BiICl₄ in C2/c, monoclinic was studied in r2SCAN+rVV10 shifted to the HSE06 gap, where its RI (long-wavelength limit) equals 2.11, its electronic part of the relative permittivity (ε_el) equals 4.47, its index of refraction at 589 nm equals 2.22, its double refraction at long wavelengths equals 0.423, its birefringence at a wavelength of 589 nm equals 0.502 and its Abbe number equals 13.

Within r2SCAN+U+rVV10 shifted to the HSE06 gap, FeTlBr₅ in P1̄, triclinic is found to have a RI (long-wavelength limit) of 2.11, an electronic part of the relative permittivity (ε_el) of 4.44, an index of refraction at 589 nm of 2.39, a double refraction at long wavelengths of 0.254, a birefringence at a wavelength of 589 nm of 0.426 and a direct optical absorption onset E_onset at 1 μm⁻¹ of 2.29 eV.

RaLi₂P₂ in I4/mmm, tetragonal was studied in r2SCAN shifted to the HSE06 gap, where its RI (long-wavelength limit) equals 2.83, its electronic part of the relative permittivity (ε_el) equals 7.99, its index of refraction at 589 nm equals 3.35, its double refraction at long wavelengths equals 0.301, its birefringence at a wavelength of 589 nm equals 0.867 and its direct optical absorption onset E_onset at 1 μm⁻¹ equals 1.64 eV.

HfZnBa₂Se₅ in Cmc2₁, orthorhombic was studied in r2SCAN+rVV10 shifted to the HSE06 gap, where its RI (long-wavelength limit) equals 2.57, its electronic part of the relative permittivity (ε_el) equals 6.63, its index of refraction at 589 nm equals 2.80, its double refraction at long wavelengths equals 0.167, its birefringence at a wavelength of 589 nm equals 0.211 and its direct optical absorption onset E_onset at 1 μm⁻¹ equals 1.89 eV.